Simulation summary

CuSnF₆ [No. 163] / SevenNet-l3i5 (machine-learned potential) / unit cell volume 218.1 Å³ / number of atoms in the cell 16 / volume per atom 13.63 Å³
PbOsO₃ [No. 227] / r2SCAN / unit cell volume (80 atoms) 1106 Å³
Nb₂Ta₂S₇Te [No. 6] / r2SCAN+D3(BJ) / unit cell volume 247.6 Å³ / number of formula units Z 1
Si [Ia-3] / spline MEAM (force field) / unit cell volume 275.4 Å³ / number of atoms in the cell 16
Cs₂TlBr₃ [No. 71] / HSE06 / unit cell volume 547.8 Å³ / number of atoms in the cell 12
Y2PtAs2 [Ibam] / r2SCAN / unit cell volume (20 atoms) 455.2 Å³
SrZnAsF [P4/nmm] / r2SCAN / unit cell volume 153.2 Å³ / number of formula units Z 2
rorisite (CaClF) / r2SCAN / unit cell volume 102.7 Å³ / number of formula units Z 2
TaNbAs₄ [No. 1] / SevenNet-0 (machine-learned potential) / unit cell volume 110.7 Å³ / number of formula units Z 1
Zn₂Hg₂SeTe₃ [No. 8] / PBE / unit cell volume 505.3 Å³ / number of formula units Z 2 / volume per atom 31.58 Å³
La₈Sn₃Sb₃ [No. 5] / r2SCAN+rVV10 / unit cell volume 922.9 Å³ / number of atoms in the cell 28 / volume per atom 32.96 Å³
LiGaO2 [P4mm] / LDA / unit cell volume 48.00 Å³ / number of atoms in the cell 4
Cd₂Zn [No. 164] / r2SCAN+rVV10 / unit cell volume 57.27 Å³ / number of formula units Z 1
PbTe [No. 63] / PBEsol / unit cell volume (Z = 4) 271.1 Å³
Mg₂NCl [No. 194] / r2SCAN / unit cell volume 111.5 Å³ / number of formula units Z 2
VTa₃Nb₂C₃ [No. 156] / r2SCAN / unit cell volume 121.0 Å³ / number of atoms in the cell 9
SnSiO₄ [No. 5] / PBE / unit cell volume 439.6 Å³ / number of formula units Z 4
WMo₂ [No. 69] / PET-OMAD-S (machine-learned potential) / unit cell volume (Z = 4) 185.6 Å³
Ba(VO)2(AsO4)2 [Cc] / r2SCAN+U / unit cell volume 1573 Å³ / number of atoms in the cell 120
PrHg2 [P6/mmm] / PBE (remark: not the ground state) / unit cell volume (3 atoms) 77.28 Å³
Fe₂Al₃ [No. 139] / PBEsol / unit cell volume 120.9 Å³ / number of atoms in the cell 10 / volume per atom 12.09 Å³
Ta2Nb3C5 [C2/m] / r2SCAN / unit cell volume (20 atoms) 224.0 Å³
In₇Te [No. 225] / r2SCAN+rVV10 / unit cell volume (Z = 4) 876.2 Å³ / volume per atom 27.38 Å³
CdTeO₄ [No. 13] / r2SCAN / unit cell volume (12 atoms) 153.2 Å³
ordered Sr₀.₅Ca₁.₅Ag₃In [No. 160] / PET-MAD-S 1.6 (machine-learned potential) / unit cell volume (hexagonal axes, 36 atoms) 850.0 Å³
KYThTe4 [P21/m] / r2SCAN+rVV10 / unit cell volume 520.0 Å³ / number of atoms in the cell 14
Nb₃Au₂ [No. 139] / r2SCAN / unit cell volume (10 atoms) 176.9 Å³
Ga₄InAs₅ [No. 82] / GFN1-xTB (tight binding) / unit cell volume 484.3 Å³ / number of formula units Z 2
PdAu₅ [No. 10] / PET-MAD-S 1.6 (machine-learned potential) / unit cell volume 103.9 Å³ / number of atoms in the cell 6
RuCoSi₄ [No. 166] / PET-OMat-S (machine-learned potential) / unit cell volume (hexagonal axes) 252.8 Å³ / number of atoms in the cell 18
Sc₃InB₄ [No. 47] / OFR2 / unit cell volume (8 atoms) 102.2 Å³
V₄Fe₄Ir₅ [No. 87] / r2SCAN / unit cell volume 330.0 Å³ / number of formula units Z 2